Computed values

ZrPd6Si4 (P-6m2); DFT (r2SCAN); PDOS(EF) of zirconium 4d orbitals per eV per atom of Zr 1.58; PDOS(EF) of palladium 4d orbitals per eV per atom of Pd 0.28; PDOS(EF) of silicon 3p orbitals per eV per atom of Si 0.37
Ti4AuC3 (P63/mmc); DFT (r2SCAN); PDOS(EF) of titanium 3d orbitals per eV per atom of Ti 0.63; PDOS(EF) of gold 5d orbitals per eV per atom of Au 0.10; PDOS(EF) of carbon 2p orbitals per eV per atom of C 0.076